First-principles data

[linear response in LDA] nickel aluminum silicide Ni2Al2Si (space group P3m1): max. Stoner factor = 0.37